{"formula": "rhombohedral CdHg2Zn2Se5", "sg": "R3m, #160", "xc": "LDA", "volume of the conventional unit cell (hexagonal axes) [Å³]": 760.1, "number of formula units Z": 3}
{"formula": "orthorhombic WTaGeSi3", "sg": "Amm2, #38", "xc": "PBEsol", "volume of the conventional unit cell [Å³]": 170.8, "number of formula units Z": 2}
{"formula": "cubic Hf3Bi", "sg": "Pm-3n, #223", "xc": "r2SCAN", "volume of the conventional unit cell (Z = 2) [Å³]": 178.0}
{"formula": "monoclinic CsPt2In", "sg": "C2/c, #15", "xc": "r2SCAN", "volume of the conventional unit cell (Z = 4) [Å³]": 412.2}
{"formula": "tetragonal ZrTiGe2O8", "sg": "I-4, #82", "xc": "SevenNet-l3i5+D3(BJ) (machine-learned potential)", "volume of the conventional unit cell [Å³]": 243.5, "number of formula units Z": 2}
{"formula": "orthorhombic CsCuCd2Te3", "sg": "Ama2, #40", "xc": "r2SCAN+rVV10", "volume of the conventional unit cell [Å³]": 954.8, "number of atoms in the cell": 28, "volume per atom [Å³]": 34.10}
{"formula": "monoclinic BAs3O6", "sg": "P21, #4", "xc": "HSE06", "volume of the conventional unit cell (Z = 2) [Å³]": 360.0}
{"formula": "orthorhombic ZrSnO4", "sg": "Pmmm, #47", "xc": "r2SCAN+rVV10", "volume of the conventional unit cell (12 atoms) [Å³]": 149.2}
{"formula": "tetragonal Ca4BiSeSI", "sg": "I-4m2, #119", "xc": "r2SCAN", "volume of the conventional unit cell [Å³]": 473.6, "number of formula units Z": 2}
{"formula": "triclinic BiHg2BeF7", "sg": "P1, #1", "xc": "r2SCAN", "volume of the conventional unit cell (Z = 1) [Å³]": 168.8}
{"formula": "orthorhombic Ba2GeO4 (barium orthogermanate)", "sg": "Ama2, #40", "xc": "HSE06", "volume of the conventional unit cell [Å³]": 502.5, "number of formula units Z": 4}
{"formula": "triclinic Mn5Si4O14", "sg": "P-1, #2", "xc": "r2SCAN+U", "volume of the conventional unit cell (Z = 2) [Å³]": 583.3}